First-principles data

We ran r2SCAN on MnFe2NiAl4 (R-3m) and found that its calculated density is 5.53 g/cm^3, its energy above the convex hull of competing phases is 49 meV per atom, its crystal binding energy relative to isolated atoms is 4.29 eV atom⁻¹ and its total density of states (TDOS) at EF is 0.48 per eV per atom.
We ran r2SCAN on YZrPd2 (P4/mmm) and found that its ρλ figure of merit along the worst transport axis is 11.6 ×10⁻¹⁶ Ω m².
We ran r2SCAN on SrMg2Zn4 (I4/mmm) and found that its 3d-projected electron count per Zn site in the occupied bands is 10 and its Zn 3d-band center vs. EF (occupied states) is -7.58 eV.
When Na4Cu3FeO8 (R-3m) is calculated with r²SCAN+U, the energy above hull (E_hull) is 35 meV per atom and the calculated density is 4.75 g/cm^3.
When MgCdPt4Ga2 (Cmmm) is calculated with LDA (remark: doubtful: it includes the strain energy of another functional's geometry), the energy of mixing ΔE_mix (reference states: MgPt2Ga and CdPt2Ga, both in space group I4/mmm) is 3.925 meV per atom.
When a neutral Pd-on-Pt antisite in Ca2PtPd3Al4 (P-4m2) (40-atom cell) is calculated with PBEsol, the DOS within ~0.4 eV of EF is 0.493 states/eV per atom.
We ran r²SCAN+U on MnTe2O5 (Pbcn) and found that its single-crystal elastic constant C44 is 24.3 GPa, its single-crystal elastic constant C55 is 45.7 GPa and its single-crystal elastic constant C66 is 30.3 GPa.
We ran r2SCAN on Y4Au3Sn (Pmm2) and found that its ρλ figure of merit along the worst transport axis is 86.0 ×10⁻¹⁶ Ω m².
When Na3Al2As3 (Cmcm) is calculated with r2SCAN, the principal component of the electric field gradient at the aluminum site is -2.35 ×10²¹ V/m², the EFG asymmetry parameter η at the Al site is 0.43, the unsigned quadrupole coupling constant (QCC) of Al is 8.32 MHz and the highest NQR transition frequency for Al is 2.41 MHz.
When VPd2Au (Fmmm) is calculated with HSE06, the magnetic moment per atom is 0.00 Bohr magnetons per atom.
We ran HSE06 on MgPd2Cu (P4/mmm) and found that its mean atomic volume is 14.5 Å^3/atom.
We ran r2SCAN on TiMnRuRh (F-43m) and found that its enthalpy of formation is -0.59 eV atom⁻¹.
When FrLuO2 (P63/mmc) is calculated with r2SCAN, the shortest Lu–O bond length is 2.30 Å and the shortest Fr–O bond length is 3.12 Å.
We ran r2SCAN on ScHfCu2Sn2 (P3m1) and found that its shortest Cu–Sn bond length is 2.60 Å, its shortest Hf–Cu bond length is 2.77 Å and its shortest Sc–Cu bond length is 2.80 Å.
When a neutral nitrogen vacancy (VN) (next to 1 Ge and 3 Si) in Sn2GeSi3N8 (R3m) (periodic cell with 28 atoms) is calculated with PBEsol, the calculated HOMO-LUMO gap is 0.000 eV.
When a crystalline W3NbC4/a-Al2O3 gate stack is calculated with r2SCAN (remark: a learned potential made the glass), the work function of the separated electrode is 4.008 eV and the W_sep (unrelaxed) is 1.235 J/m2.
We ran SevenNet-0 (machine-learned potential) on CaCu2SiS4 (I-42m) and found that its min. optical phonon freq. at Γ (imag. as negative) is 65.39 cm-1.
When Co3Pt7 (C2/m) is calculated with PBEsol, the enthalpy of formation is -0.06 eV atom⁻¹.
When the (1 0 5) MnFeCo2Al3 surface (I4mm) is calculated with r2SCAN, the specific surface energy is 2.25 J/m2.
When WOF3 (P212121) (at a temperature of 600 K) is calculated with r²SCAN+U, the 3rd-order/2nd-order force ratio in percent for thermal displacements with classical statistics is 25, the Γ_4ph as a percentage of Γ_total for heat-carrying phonons is 26 and the percentage contribution of tunneling to thermal conductivity is 28.
We ran r²SCAN+rVV10 on a-Ga0.61Si0.24In0.08Zn0.07O1.585 (remark: a learned potential made the glass) and found that its harmonic specific heat at 500 K is 0.625 J/g·K and its harmonic specific heat at 600 K is 0.653 J/g·K.
When scheelite-type RbReO4 is calculated with DD-r²SCANH with spin-orbit coupling, the calculated Eg is 7.86 eV.
We ran SevenNet-0 (machine-learned potential) on ordered SnS0.2Te0.8 (R-3m) (-1% (10-10) biaxial strain) and found that its E_strain is 0.903 meV per atom and its mean in-plane stress (negative in compression) is -0.477 GPa.
We ran r2SCAN on Mg2Cu3Al2 (R-3m) and found that its real part of the dielectric function at 633 nm is 2.4 and its dielectric loss factor ε″ at 633 nm wavelength is 9.5.
When Sc6MnPd5 (Immm) is calculated with r2SCAN, the enthalpy of formation is -0.75 eV atom⁻¹.
We ran r2SCAN on PdAuPb4 (I422) and found that its mean atomic volume is 25.0 Å^3/atom.
When YPtAl (Pnma) is calculated with r2SCAN, the D(EF) is 0.47 per eV per atom.
When indium replacing silicon (InSi) (site 1 of 6) in ordered Si1.5Ge0.5C (P1) (1/12 substitution) is calculated with vdW-DF2, the DOS within ~0.4 eV of EF is 0.094 states/eV per atom.
When the (0001) Ba5As3 surface (P63/mcm) (outermost layer half a layer of Ba, subsurface Ba3As3, from the bulk band edges) is calculated with r²SCAN+rVV10, the E_vac − E_CBM is 1.95 eV.
We ran r²SCAN+U on SrCa7Mn7TiO22 (Cm) and found that its enthalpy of formation is -2.64 eV atom⁻¹.
We ran r2SCAN on Sc2TaN3 (C2/m) and found that its rigidity modulus is 181 GPa and its Young's modulus is 440 GPa.
When C12H9ClN2S (P-1) is calculated with r²SCAN+rVV10 shifted to the HSE06 gap, the static refractive index n(0) is 1.89, the optical dielectric constant is 3.56, the index of refraction at 589 nm is 1.96, the birefringence Δn at long wavelengths is 0.610, the birefringence Δn at 589 nm is 0.724 and the Abbe number (νd) is 14.